Computed values

Crystal, Space group, Case, Method, BTE-calculated κ_latt in the direction of easiest heat flow at 600 K (DFT-HSE06) [W/m·K], "Mean phonon thermal conductivity κ_ph at 600 K for isotopically pure material (Boltzmann transport, HSE06) [W/m·K]", Four-phonon scattering rate normalized to the total rate for heat-carrying phonons at 600 K (BTE at the HSE06 level) [%], Phonon MFP at 50% of cumulative κ_L at 600 K from the HSE06 Boltzmann transport equation [nm], "a-axis lattice thermal conductivity at 600 K (BTE, HSE06) [W/m·K]", "κ_L along b at 600 K (BTE, HSE06) [W/m·K]"
MoAl₂O₆, P4₂/mnm, temperature: 600, DFT-HSE06, 5.06, 4.89, 13.2, 8.2, 5.06, 5.06